Simulation summary

DFT-PBEsol gives Mg2ZnGa5 (space group Cmmm) a cell volume (16 atoms) of 278.4 Å³ and a volume per atom of 17.40 Å³.
DFT-r2SCAN predicts that Cs2InBi (space group R3) has a cell volume (hexagonal axes) of 2232 Å³ and a number of formula units Z of 12.